{"formula": "MnScBaO4", "sg": "Pnma, orthorhombic", "xc": "r²SCAN", "total spin moment [μB/formula unit]": 0.00}
{"formula": "CoCd2O4", "sg": "Fddd, orthorhombic", "xc": "HSE06", "total spin moment [μB/formula unit]": 0.00}
{"formula": "Zn2Cu2Ni3Ta3Cs6As10", "sg": "P-4m2, tetragonal", "xc": "r²SCAN", "total spin moment [μB/formula unit]": 0.00}
{"formula": "CrCsO2", "sg": "Fd-3m, cubic", "xc": "PBEsol+SOC", "remark": "another spin order may be lower", "total spin moment [μB/formula unit]": 3.00}
{"formula": "MgLiSb", "sg": "P4/nmm, tetragonal", "xc": "r²SCAN", "total spin moment [μB/formula unit]": 0.00}
{"formula": "rock-salt CrN", "xc": "TM", "remark": "not the ground state", "total spin moment [μB/formula unit]": 2.74}
{"formula": "AlGa2N3", "sg": "Imm2, orthorhombic", "xc": "HSE06", "total spin moment [μB/formula unit]": 0.00}
{"formula": "Ir2SnO7", "sg": "P21/c, monoclinic", "xc": "HSE06+D3", "total spin moment [μB/formula unit]": 0.00}
{"formula": "FeSi-type RuGe", "xc": "HSE06", "total spin moment [μB/formula unit]": 0.00}
{"formula": "SnCr", "sg": "P212121, orthorhombic", "xc": "TM", "total spin moment [μB/formula unit]": 0.00}
{"formula": "MnSbTe3", "sg": "C2/m, monoclinic", "xc": "vdW-DF-C09", "total spin moment [μB/formula unit]": 0.00}
{"formula": "GaCo2La2", "sg": "Immm, orthorhombic", "xc": "r²SCAN", "total spin moment [μB/formula unit]": 0.00}